Q: What does r2SCAN meta-GGA give for LaFe2P2 (I4/mmm)?
A: The ρλ figure of merit along the worst transport axis is 31.6 ×10⁻¹⁶ Ω m².

Task: estimate the r2SCAN meta-GGA result for LaCo5P3 (Cmcm).
Answer: ρλ figure of merit along the worst transport axis 35.8 ×10⁻¹⁶ Ω m² and spin polarization of the current 66 %

Task: estimate the r2SCAN+rVV10 result for Y3HfBi5 (P63/mcm).
Answer: ρλ figure of merit along the worst transport axis 58.0 ×10⁻¹⁶ Ω m²

Q: What does r2SCAN meta-GGA give for Sr3Ir7Zn2 (R-3m)?
A: The ρλ figure of merit along the worst transport axis is 107 ×10⁻¹⁶ Ω m² and the spin polarization of the current is 21 %.

Q: What does r2SCAN+rVV10 give for La4SbAsSe2 (P2/m)?
A: The ρλ figure of merit along the worst transport axis is 26.6 ×10⁻¹⁶ Ω m².

Task: estimate the r2SCAN meta-GGA result for Y2Pt3GaGe4 (P-4m2).
Answer: ρλ figure of merit along the worst transport axis 66.6 ×10⁻¹⁶ Ω m²

Task: estimate the r2SCAN meta-GGA result for BaPd4Si4 (I4/m).
Answer: ρλ figure of merit along the worst transport axis 89.9 ×10⁻¹⁶ Ω m²

Task: estimate the r2SCAN meta-GGA result for Sc3Rh2Si4 (Pnma).
Answer: ρλ figure of merit along the worst transport axis 59.9 ×10⁻¹⁶ Ω m²

Task: estimate the r2SCAN meta-GGA result for Mg14AgSn (P4/mmm).
Answer: ρλ figure of merit along the worst transport axis 12.8 ×10⁻¹⁶ Ω m²

Q: What does r2SCAN meta-GGA give for Mg3Pt4Ge4 (Immm)?
A: The ρλ figure of merit along the worst transport axis is 18.9 ×10⁻¹⁶ Ω m².

Q: What does r2SCAN meta-GGA give for Hf3V4Fe2 (P-1)?
A: The ρλ figure of merit along the worst transport axis is 28.5 ×10⁻¹⁶ Ω m² and the spin polarization of the current is -42 %.

Task: estimate the r2SCAN meta-GGA result for CaIrGa4 (Cmcm).
Answer: ρλ figure of merit along the worst transport axis 21.2 ×10⁻¹⁶ Ω m²

Q: What does r2SCAN meta-GGA give for Ca2CoCuN (P4/mmm)?
A: The ρλ figure of merit along the worst transport axis is 20.5 ×10⁻¹⁶ Ω m².

Task: estimate the r2SCAN meta-GGA result for Ba6Pd2S (P21/c).
Answer: ρλ figure of merit along the worst transport axis 76.7 ×10⁻¹⁶ Ω m²

Task: estimate the r2SCAN meta-GGA result for Zr3RuGa3Ge2 (P-62m).
Answer: ρλ figure of merit along the worst transport axis 25.9 ×10⁻¹⁶ Ω m²

Q: What does r2SCAN meta-GGA give for Y6Si2AsSe3 (C2/m)?
A: The ρλ figure of merit along the worst transport axis is 47.1 ×10⁻¹⁶ Ω m².

Q: What does r2SCAN meta-GGA give for NbRu (P4/mmm)?
A: The ρλ figure of merit along the worst transport axis is 6.24 ×10⁻¹⁶ Ω m² and the spin polarization of the current is 18 %.

Task: estimate the r2SCAN meta-GGA result for SrPtIn5 (P4/mmm).
Answer: ρλ figure of merit along the worst transport axis 19.9 ×10⁻¹⁶ Ω m²

Q: What does r2SCAN meta-GGA give for Zr5Al (Cm)?
A: The ρλ figure of merit along the worst transport axis is 40.8 ×10⁻¹⁶ Ω m².

Task: estimate the r2SCAN meta-GGA result for NiAs-type cobalt monoantimonide.
Answer: ρλ figure of merit along the worst transport axis 20.6 ×10⁻¹⁶ Ω m²

Q: What does r2SCAN meta-GGA give for LaRhAs (I41md)?
A: The ρλ figure of merit along the worst transport axis is 33.3 ×10⁻¹⁶ Ω m².

Q: What does r2SCAN meta-GGA give for Zr5BiP2 (I4/mcm)?
A: The ρλ figure of merit along the worst transport axis is 33.9 ×10⁻¹⁶ Ω m².

Q: What does r2SCAN meta-GGA give for Mg5Ni (C2/m)?
A: The ρλ figure of merit along the worst transport axis is 15.0 ×10⁻¹⁶ Ω m².

Task: estimate the r2SCAN meta-GGA result for Zr4Co2In3Sn2 (P2/m).
Answer: ρλ figure of merit along the worst transport axis 43.2 ×10⁻¹⁶ Ω m²